Computed values

Cs2Sn2STe2 (C2/m, no. 12) | HSE06 (remark: doubtful) | effective mass of electrons 0.19 mₑ